DFT results

HSE06+D3 run on LiTaS2 (R3m) finished: average volume per atom = 14.6 A^3/atom
r2SCAN run on CaAg2C2O6 (R-3), Pb-for-Ag substitution (Pb_{Ag}), 1 in 8 finished: average distance from the dopant site to its 3 nearest neighbors = 2.353 Å, volume change per atom = 2.330 %
r2SCAN run on YCuSb2 (P4/nmm), Y 3d core electrons, reference: yttrium, in space group 194 finished: binding energy with respect to EF = 156.69 eV, core-level ΔEb = 0.89 eV, initial-state contribution to the core-level shift = 0.66 eV, screening correction to the initial-state core-level shift = 0.23 eV
r2SCAN run on cubic perovskite CsEuF3 finished: Eu–F nearest-neighbor distance = 2.39 Å, Cs–F nearest-neighbor distance = 3.38 Å
HSE06 run on LaAc3N4 (Cmmm) finished: calculated band gap Eg = 0.53 eV
HSE06 run on SrSn(PO4)2 (20-1) surface (C2/c), terminated by a half layer of Sr, with O beneath, from the bulk band edges finished: conduction band minimum below the vacuum level = 2.86 eV
r2SCAN+SOC run on Zr3Zn3N (Fd-3m), V substituting for Zr, 1 in 12 finished: substitution energy = 1.09 eV
r2SCAN+rVV10 with HSE06 band edges run on film of ZnF2 (101) on SnO2 (101), fit 3 finished: valence band discontinuity ΔEv (positive if higher in the film) = -1.24 eV, conduction band discontinuity ΔEc (positive if higher in the film) = 2.06 eV
r2SCAN run on CuAu8Ga2 (C2/m) finished: average volume per atom = 18.0 A^3/atom
r2SCAN run on Ba2InGaO5 (Imma) finished: κL along a at 300 K (BTE, r2SCAN) = 2.43 W/(m K), κph(300 K) parallel to b from the Peierls–Boltzmann equation at the r²SCAN level = 1.29 W/(m K), lattice thermal conductivity along the c axis at 300 K (BTE, r2SCAN) = 1.50 W/(m K), Λ50 at 300 K (phonon BTE, r2SCAN) = 2.8 nm, average lattice thermal conductivity κL at 300 K without isotope scattering (Boltzmann transport equation, r2SCAN) = 1.74 W/(m K), Γ_4ph/Γ_total of heat-carrying phonons at 300 K (r2SCAN, BTE) = 19.5 %
r2SCAN run on V3Al (P21/m) finished: 3d-projected local density of states at the Fermi level per eV per vanadium atom = 0.94, 3p-projected local density of states at the Fermi level per eV per aluminum atom = 0.16
r2SCAN run on Lu5GaS9 (P-1) finished: K/μ = 1.61, longitudinal elastic wave velocity (vl) = 4.17 km/s, sound velocity vT (shear mode) = 2.43 km/s, average sound velocity = 2.69 km/s, T_Debye = 278 K, minimum lattice contribution to the thermal conductivity = 0.60 W/(m K)